Simulation summary

| Compound | Symmetry | Case | Theory | Result |
|---|---|---|---|---|
| monoclinic Hg3ZnTe4 | Pm | - | PET-OMAD-S+D3(BJ) (machine-learned potential) | formation energy -0.10 eV/atom |
| triclinic C12H10Br2N2Zn | P-1 | - | r²SCAN+rVV10 | mean Bader charge (N) -1.35 e; mean Bader charge (H) 0.09 e; mean Bader charge (Zn) 1.10 e; mean Bader charge (C) 0.16 e; mean Bader charge (Br) -0.62 e |
| tetragonal ScCoNiB2 | I-4m2 | - | r2SCAN | width of hyperbolic range 0.00 eV; mean interband ε2 from 800 to 2500 nm 33 |
| hexagonal Ca2Cu3Ga | P63/mmc | - | r2SCAN | unscreened plasma energy of free electrons 3.59 eV; least unscreened plasma energy over polarisations 3.10 eV; lowest plasmon 11.83 eV; plasmonic quality −ε1/ε2 at 633 nm 0.16; sunlight absorbed by an opaque piece 34 %; daylight through a 10 nm film 30 % |
| orthorhombic CuSe2(101) on top of orthorhombic YCuS2(100) | - | - | r²SCAN+rVV10 | shortest distance across 2.89 Å; interface dipole -0.310 eV |
| tetragonal BiSbO4 | I41/a | - | AM05 | computed band gap 2.25 eV |
| CuBe3AlO5 | P3m1 | - | r2SCAN | density 4.10 g/cm³; energy above competing phases 5 meV/atom; cohesive energy 6.01 eV/atom |
| monoclinic Rb2YScTe4 | P2/m | zirconium on the yttrium site | r²SCAN+rVV10 with HSE06 band edges | emission width at 300 K (hole capture at charge 0) 0.28 eV |
| monoclinic C6H15N3O9 | P21 | - | r²SCAN+rVV10 | mean Bader basin volume (C) 6.1 Å³; mean Bader basin volume (H) 3.6 Å³; mean Bader basin volume (O) 15.5 Å³; mean Bader basin volume (N) 9.8 Å³ |
| rhombohedral CaCoIr2Ga4 | R-3m | - | r2SCAN | field gradient Vzz (Ca) -0.38 ×10²¹ V/m²; quadrupole coupling size (Ca) 0.373 MHz; highest NQR line (Ca) 0.080 MHz; field gradient Vzz (Co) 0.46 ×10²¹ V/m²; field gradient's asymmetry (Co) 0.68 |
| La(111)/Mn5Si3-structured Ti5Si3(10−10) stack | - | - | r²SCAN+rVV10 | work of separation 2.70 J/m²; work of adhesion (at most twice the metal's surface energy) 1.70 J/m²; contact angle 0 degrees; spacing 2.30 Å |
| Mg3YPd4 | P4/mmm | - | r2SCAN | density of states within about 0.4 eV of the Fermi level 0.371 states/eV per atom |